Compound; Space group; Method; Remark; Result; experimental value
C8H8BrNO4S; P-1; r²SCAN+rVV10; -; "formation energy relative to the convex hull 256 meV per atom; cohesion energy 4.76 eV/atom; volumetric mass density 2.04 g/cm³"; -
K5UO5; C2/m; r²SCAN+U; -; "formation energy relative to the convex hull 26 meV per atom; volumetric mass density 4.05 g/cm³"; -
Ni(NH3)4(SCN)2; C2/m; r²SCAN+rVV10; -; "formation energy relative to the convex hull 48 meV per atom; cohesion energy 3.90 eV/atom; volumetric mass density 1.68 g/cm³"; -
Y2SnTe4; C2/m; r²SCAN+rVV10; -; "formation energy relative to the convex hull 55 meV per atom; cohesion energy 4.40 eV/atom; volumetric mass density 5.46 g/cm³; ΔH_f (incl. SOC) -1.219 eV/atom"; -
PdRhF6; R-3; DFT (r2SCAN); -; "formation energy relative to the convex hull 14 meV per atom; cohesion energy 3.49 eV/atom; volumetric mass density 5.48 g/cm³"; -
La2FeCrO6; P21/c; r²SCAN+U; -; "formation energy relative to the convex hull 9 meV per atom; volumetric mass density 6.65 g/cm³"; -
BaPtPuS3; Cmcm; DFT (r2SCAN); -; "formation energy relative to the convex hull 72 meV per atom; cohesion energy 5.06 eV/atom; volumetric mass density 7.96 g/cm³; ΔH_f (incl. SOC) -1.730 eV/atom"; -
KNa2Tl3F6; C2/m; DFT (r2SCAN); -; "formation energy relative to the convex hull 55 meV per atom; cohesion energy 3.57 eV/atom; volumetric mass density 6.30 g/cm³; ΔH_f (incl. SOC) -2.316 eV/atom"; -
Fr4Mn3F10; I4/mmm; r²SCAN+U; -; "formation energy relative to the convex hull 10 meV per atom; volumetric mass density 6.59 g/cm³; ΔH_f (incl. SOC) -2.953 eV/atom"; -
Co9FeO20; P-1; r²SCAN+U+rVV10; -; "formation energy relative to the convex hull 220 meV per atom; volumetric mass density 5.02 g/cm³"; -
K2GaF5; C2/m; DFT (r2SCAN); -; "formation energy relative to the convex hull 0.0 meV per atom; cohesion energy 4.18 eV/atom; volumetric mass density 3.47 g/cm³"; -
ZnMoF5; C2/c; r²SCAN+U; -; "formation energy relative to the convex hull 64 meV per atom; volumetric mass density 4.44 g/cm³"; -
Rb4Ce3ScS8; R-3m; r²SCAN+rVV10; -; "formation energy relative to the convex hull 24 meV per atom; cohesion energy 4.90 eV/atom; volumetric mass density 3.91 g/cm³"; -
KReF6; R-3m; DFT (r2SCAN); -; "formation energy relative to the convex hull 0.0 meV per atom; cohesion energy 4.34 eV/atom; volumetric mass density 4.63 g/cm³; ΔH_f (incl. SOC) -2.628 eV/atom"; -
Cr2Ti6O15; P-1; r²SCAN+U; -; "formation energy relative to the convex hull 25 meV per atom; volumetric mass density 4.40 g/cm³"; -
V9O22; P1; r²SCAN+U; -; "formation energy relative to the convex hull 87 meV per atom; volumetric mass density 3.69 g/cm³"; -
C15H13N3O5; P-1; r²SCAN+rVV10; -; "formation energy relative to the convex hull 397 meV per atom; cohesion energy 4.97 eV/atom; volumetric mass density 1.60 g/cm³"; -
Sr3NpO6; R-3; DFT (r2SCAN); -; "formation energy relative to the convex hull 0.0 meV per atom; cohesion energy 5.94 eV/atom; volumetric mass density 5.71 g/cm³; ΔH_f (incl. SOC) -3.288 eV/atom"; Sr3NpO6 (phase not stated): formation enthalpy = -3125.8 kJ/mol (single crystal, 298 K)
KCa2Cd2Sb3; Pnma; r²SCAN+rVV10; -; "formation energy relative to the convex hull 0.0 meV per atom; cohesion energy 2.85 eV/atom; volumetric mass density 5.05 g/cm³; ΔH_f (incl. SOC) -0.803 eV/atom"; -
Zn2(PO4)(OH); P-1; DFT (r2SCAN); -; "formation energy relative to the convex hull 0.0 meV per atom; cohesion energy 4.46 eV/atom; volumetric mass density 4.15 g/cm³"; density = 4.14 g/cm³ (tarbuttite)
Sm2FeN3; Immm; DFT (r2SCAN); 4f levels left out; "formation energy relative to the convex hull 0.0 meV per atom; volumetric mass density 8.18 g/cm³; total mag. moment w/o 4f contribution 0.00 μB per formula unit"; -
K3TaPo3Se; R3m; r²SCAN+rVV10; One compound that might be among its lowest competing phases, Ta21Po13 (structure by analogy, space group P6mm, with 136 atoms in its primitive cell), went uncalculated, so the energy above the hull may be too low; formation energy relative to the convex hull 28 meV per atom; -
MgInMoO4; Imma; r²SCAN+U; -; "formation energy relative to the convex hull 28 meV per atom; volumetric mass density 5.69 g/cm³"; -
RbK2InI4; P2/m; r²SCAN+rVV10; -; "formation energy relative to the convex hull 24 meV per atom; cohesion energy 2.77 eV/atom; volumetric mass density 3.71 g/cm³; ΔH_f (incl. SOC) -1.366 eV/atom"; -
NaCaMgFeSi4O12; C2; r²SCAN+U; -; "formation energy relative to the convex hull 0.0 meV per atom; volumetric mass density 3.42 g/cm³"; -
Ba2SrFe2O6; I4/mmm; r²SCAN+U; -; "formation energy relative to the convex hull 0.0 meV per atom; volumetric mass density 5.78 g/cm³"; -
Cu3(PO4)F3; R3; r²SCAN+U; -; "formation energy relative to the convex hull 140 meV per atom; volumetric mass density 3.59 g/cm³"; -
AgCdVO4; Pnma; DFT (r2SCAN); -; "formation energy relative to the convex hull 0.0 meV per atom; cohesion energy 4.61 eV/atom; volumetric mass density 5.94 g/cm³"; -
AgZrO(PO4); C2/c; DFT (r2SCAN); -; "formation energy relative to the convex hull 39 meV per atom; cohesion energy 5.79 eV/atom; volumetric mass density 4.84 g/cm³"; -
Rb2CuVI6; C2; r²SCAN+U+rVV10; -; "formation energy relative to the convex hull 52 meV per atom; volumetric mass density 4.79 g/cm³; ΔH_f (incl. SOC) -0.908 eV/atom"; -
C22H20N2O3; P1; r²SCAN+rVV10; -; "formation energy relative to the convex hull 289 meV per atom; cohesion energy 5.02 eV/atom; volumetric mass density 1.37 g/cm³"; -
Na4BaCl6; Cmcm; r²SCAN+rVV10; -; "formation energy relative to the convex hull 28 meV per atom; cohesion energy 3.69 eV/atom; volumetric mass density 2.77 g/cm³"; -